DFT results

With PBEsol, we obtain for Ga4 In1 P1 Sb4 [I-4, tetragonal] a shear modulus (Hill average) of 31.47 GPa, a Young's modulus (Hill average) of 79.16 GPa, an elastic constant C11 of 90.04 GPa, an elastic constant C12 of 33.28 GPa and an elastic constant C13 of 39.60 GPa.
With r²SCAN, we obtain for Nd10 S19 [P42/n, tetragonal] an elastic constant (C11) of 147 GPa, an elastic constant (C12) of 46.0 GPa, an elastic constant (C13) of 50.0 GPa, an elastic constant (C33) of 154 GPa, an elastic constant (C44) of 38.4 GPa and an elastic constant (C66) of 49.6 GPa.
Calculations on the Cu1 S1 Se2 Sr1 Y1(001) surface [Cmcm, orthorhombic] (terminated by half a layer of SrCuS, with Se beneath, from the bulk band edges) with r²SCAN yield a surface electron affinity of 3.36 eV.
With r²SCAN, we obtain for La3 O6 Sc1 [Cmc21, orthorhombic] (at T = 300 K) a frequency below which heat is carried in 100 nm grains (50%) of 56 cm-1 and a frequency below which heat is carried in 100 nm grains (90%) of 229 cm-1.
With r²SCAN, we obtain for Cu1 La2 Pt4 Sb3 [P-4m2, tetragonal] a plasma frequency of 3.50 eV, a rms Fermi velocity of 5.16 ×10⁵ m/s, a resistivity times mean free path of 22.1 ×10⁻¹⁶ Ω m², a lowest plasma frequency of 2.14 eV, a highest plasma frequency of 4.00 eV and a resistivity times mean free path along best axis of 17.1 ×10⁻¹⁶ Ω m².
Calculations on Au1 Ga2 Zr1 [P4/mmm, tetragonal] with PET-OMat-S (machine-learned potential) yield a lowest optical phonon at the zone centre (negative if imaginary) of 67.55 cm⁻¹.
Calculations on Nb4 Ta2 W1 [P-1, triclinic] with r²SCAN yield a field gradient Vzz (Ta) of -3.88 ×10²¹ V/m², a field gradient's asymmetry (Ta) of 0.91, a quadrupole coupling size (Ta) of 298 MHz, a highest NQR line (Ta) of 58.1 MHz, a field gradient Vzz (W) of -5.74 ×10²¹ V/m² and a field gradient's asymmetry (W) of 0.94.
Calculations on C13HF9N2 [P-1, triclinic] with r²SCAN+rVV10 yield a formation energy of -0.63 eV/atom.